With mBJ, we obtain for SrCaPb (Pnma) (+2.4% shear strain between [010] and [001]) an electron effective mass m* of 0.28 m_e.
Calculations on monoclinic RhO(PO4) (C2/c) with r2SCAN yield a plasma frequency of 2.59 eV, an RMS Fermi velocity of 3.27 ×10⁵ m/s, a product of resistivity and mean free path of 25.9 ×10⁻¹⁶ Ω m², an ω_p,min of 1.15 eV, a largest principal value of ω_p of 4.04 eV and a figure of merit ρλ along the optimal transport axis of 11.7 ×10⁻¹⁶ Ω m².